DFT results

According to r²SCAN+U, GaAl₂VO₆ (space group R3) (T = 300 K) has a force from third-order IFCs as % of that from second-order IFCs at classical thermal displacements of 12, a four-phonon scattering as a percentage of all scattering of heat-carrying phonons of 3 and a percentage of lattice thermal conductivity from wave-like tunnelling of 4.
Experimentally, unstrained Ga2Se3 (α, sphalerite, F-43m) has a smallest direct gap of 2.1 eV. According to HSE06, Ga2Se3 (space group P61) (+1% biaxial strain in the (10-10) plane, other dimensions held) has a calculated E_g^dir of 1.907 eV, a strain energy per atom of 1.204 meV per atom and a ⟨σ_∥⟩ (tension positive) of 0.824 GPa.
According to r2SCAN, HfIrPtZn (space group F-43m) has a mean Bader charge on hafnium atoms of 1.89 e, a mean Bader charge on iridium atoms of -1.25 e, a mean Bader charge on platinum atoms of -1.15 e and a mean Bader charge on zinc atoms of 0.51 e.
According to SCAN, CsPH (space group C2/m) (remark: doubtful: it includes the strain energy of another functional's geometry) has a formation enthalpy of -0.42 eV per atom.
At the r2SCAN level, Li₃Rh₂Al₄ (space group P-3m1) shows a R at λ = 450 nm of 51 %, a R at λ = 550 nm of 54 %, a R at λ = 633 nm of 68 % and a R at λ = 650 nm of 71 %.
According to r²SCAN+rVV10, SbPSe₃ (space group Pnma) has a m_e*[010] of 0.097 m₀, an effective mass of electrons along the crystallographic a axis of 0.14 m₀ and an electron effective mass along c of 1.5 m₀.
According to r2SCAN, Ni₄Pt₅ (space group I4/mmm) has a shear modulus μ of 90.8 GPa, a Young modulus of 241 GPa, a negative ratio of transverse to axial strain of 0.33, a ρ_calc of 16.5 g/cc, an incompressibility K of 230 GPa and a universal anisotropy index A^U of 0.39.
At the PET-MAD-S 1.6+D3(BJ) (machine-learned potential) level, Y₂ScAlN₄(010) surface (space group C2/m) (8.1 Å thick film) shows a surface energy per unit area of 2.60 J/m².
At the r²SCAN+rVV10 level, amorphous Si25Se75 (remark: a learned potential made the glass; this method failed its lab check; its conductivities tend to be low) shows a k_AF (T = 100 K) of 0.116 W/m·K, a k_AF (T = 150 K) of 0.127 W/m·K, a k_AF (T = 200 K) of 0.133 W/m·K, a k_AF (T = 250 K) of 0.137 W/m·K, a k_AF (T = 400 K) of 0.143 W/m·K and a k_AF (T = 500 K) of 0.145 W/m·K.
At the r2SCAN level, BaPdRhO₆ (space group P312) (T = 600 K) shows a median heat-carrier speed in the most thermally conductive direction of 2.1 km s⁻¹ and a median lifetime of the phonons responsible for heat conduction along the easiest heat-flow direction of 2.1 ps.
According to r2SCAN, IrCu₂Zn₅ (space group I4/mmm) has a volume-normalized absorption cross section of a small nanosphere in water (400–700 nm) of 21 μm²/μm³ and a volume-normalized absorption cross section of a small nanosphere in water (700–1350 nm) of 3.4 μm²/μm³.
At the r2SCAN level, Nd₂Ni₂Al(011) surface (space group Immm) (NM calculation) shows a surface energy per unit area of 1.09 J/m².
At the r2SCAN level, IrPt5 (space group C2/m) shows a DOS at the Fermi level of 1.53 per eV per atom.
At the rSCAN level, Hf₃Ni₄Ge₄ (space group Immm) shows a DOS within ~0.4 eV of E_F of 0.374 states/eV per atom.
According to HSE06 + spin-orbit coupling, Si0.875Sn0.125/Ge on Ge(001) has a conduction-band edge of Ge above that of Si₀.₈₇₅Sn₀.₁₂₅ of 0.484 eV and a calculated band gap E_g of Ge of 0.716 eV.
According to r²SCAN+D3(BJ), YSbS4 (space group P2/m) has an atomic volume of 24.4 Å3/atom.
At the r2SCAN level, Zr5Ti5Ge6 (space group Amm2) shows an average interband ε₂ between 800 and 2500 nm of 28.
At the r²SCAN+rVV10 level, ordered W₀.₅Mo₀.₅Se₂ (space group P-3m1) (T = 600 K) shows a median heat-carrier speed in the most thermally conductive direction of 2.4 km s⁻¹ and a median lifetime of the phonons responsible for heat conduction along the easiest heat-flow direction of 21 ps.
According to r²SCAN+U and HSE06, lithium vanadyl arsenate (space group Pnma) has a band center of the strongest IR absorption of 791 cm^-1, an IR intensity of the most intense mode of 1228 km/mol, a total integrated IR intensity of 6826 km/mol and a highest polar LO phonon frequency of 1025 cm^-1.
According to HSE06, the point defect Inᵢ in SrIn₂Se₄ (space group Fddd) has a (+3/+1) charge transition level above the VBM of 0.45 eV and a (+3/+1) charge transition level below the CBM of 2.10 eV.
According to r2SCAN, Ag2PbSiTe4 (space group I-42m) (on the lattice of Ag2CdSiTe4) (remark: without LO-TO splitting) has an ω_max(Γ) of 368 cm^-1.
At the SevenNet-0 (machine-learned potential) level, Li₃AgGe₂O₆ (space group P2₁) shows an atomic volume of 12.4 Å3/atom.
At the PBEsol level, chalcopyrite ZnSiSb₂ shows a m_h* (harmonic average over directions) of 0.088 m₀, a Hill shear modulus of 32.12 GPa, a polycrystalline Young's modulus (Hill) of 81.07 GPa, an elastic modulus C11 of 86.64 GPa and an elastic modulus C12 of 41.39 GPa.
According to HISS+SOC, HgBe₂S₂Se (space group R3m) has a θ_D from elastic constants of 341.4 K.